First-principles data

Q: What does DFT (PBEsol) give for ZrAg₅Ga (P4/mmm)?
A: The unit-cell volume (7 atoms) is 128.9 Å³.

Task: estimate the HSE06 hybrid DFT result for Mg₂AsN₃ (Cmc2₁).
Answer: unit-cell volume (24 atoms) 285.8 Å³

Task: estimate the DFT (PBEsol) result for MgCdZn₃Te₅ (Imm2).
Answer: unit-cell volume 603.2 Å³ and number of atoms in the cell 20

Q: What does r2SCAN meta-GGA give for Ti₃AlN (Cmcm)?
A: The unit-cell volume (Z = 4) is 276.4 Å³.

Task: estimate the r2SCAN meta-GGA result for CaZr₃O (Cmcm).
Answer: unit-cell volume (20 atoms) 416.0 Å³ and volume per atom 20.80 Å³

Q: What does r2SCAN meta-GGA give for Ca₂AgCuS₂F₂ (P-4m2)?
A: The unit-cell volume is 129.1 Å³ and the number of formula units Z is 1.

Q: What does GAM give for YAu2Si2 (I4/mmm)?
A: The unit-cell volume (10 atoms) is 180.2 Å³ and the volume per atom is 18.02 Å³.

Q: What does DFT (PBEsol) give for NaSnN (P6₃mc)?
A: The unit-cell volume (Z = 2) is 103.9 Å³ and the volume per atom is 17.32 Å³.

Q: What does rev-vdW-DF2 give for TaTi₄S₇Se₃ (P3m1)?
A: The unit-cell volume is 294.1 Å³, the number of formula units Z is 1 and the volume per atom is 19.61 Å³.

Q: What does BLYP give for LiEuPSe4 (Ama2) (remark: it relaxed far from the starting structure)?
A: The unit-cell volume (28 atoms) is 882.8 Å³ and the volume per atom is 31.53 Å³.

Q: What does r²SCANh give for Ba₁₂Sr₄PtTi₁₅O₄₈ (Cm)?
A: The unit-cell volume is 2018 Å³ and the number of atoms in the cell is 160.

Task: estimate the optB88-vdW result for WSSe (R3m).
Answer: unit-cell volume (hexagonal axes) 356.8 Å³ and number of formula units Z 6

Q: What does DFT (PBEsol) give for HfW2SiC4 (P3m1)?
A: The unit-cell volume is 102.8 Å³, the number of atoms in the cell is 8 and the volume per atom is 12.85 Å³.

Q: What does r²SCAN+rVV10 give for K₂TiOS₂ (P2₁/c)?
A: The unit-cell volume is 606.0 Å³ and the number of atoms in the cell is 24.

Q: What does r2SCAN meta-GGA give for Ti₂Mo₂CN₃ (Imm2)?
A: The unit-cell volume is 158.8 Å³, the number of atoms in the cell is 16 and the volume per atom is 9.922 Å³.

Q: What does DFT (PBEsol) give for SrTiSb2O8 (C2/c)?
A: The unit-cell volume is 725.1 Å³ and the number of atoms in the cell is 48.

Task: estimate the r2SCAN meta-GGA result for orthorhombic LuFeO₃.
Answer: unit-cell volume (20 atoms) 220.2 Å³

Task: estimate the PET-OMat-S (machine-learned potential) result for Sr4CdHgAs4 (Cm).
Answer: unit-cell volume (20 atoms) 591.0 Å³

Q: What does PET-OMat-S (machine-learned potential) give for Cr₂Co₃Sn₂ (R3m)?
A: The unit-cell volume (hexagonal axes, Z = 3) is 308.6 Å³.

Q: What does r2SCAN meta-GGA give for Ta₃W₂Ti (Cmm2)?
A: The unit-cell volume (Z = 2) is 205.2 Å³ and the volume per atom is 17.10 Å³.

Q: What does r2SCAN meta-GGA give for Ba2Cd(OH)6 (P21/c)?
A: The unit-cell volume is 342.3 Å³, the number of formula units Z is 2 and the volume per atom is 11.41 Å³.

Q: What does DFT (PBEsol) give for Cd3S2Se (P-4m2)?
A: The unit-cell volume is 309.6 Å³ and the number of atoms in the cell is 12.

Task: estimate the SevenNet-0 (machine-learned potential) result for WB₂ (R-3m).
Answer: unit-cell volume (hexagonal axes, 18 atoms) 167.0 Å³

Q: What does DFT (PBEsol) give for Sn₄AsI₃Br₂ (C2/m)?
A: The unit-cell volume is 695.2 Å³ and the number of atoms in the cell is 20.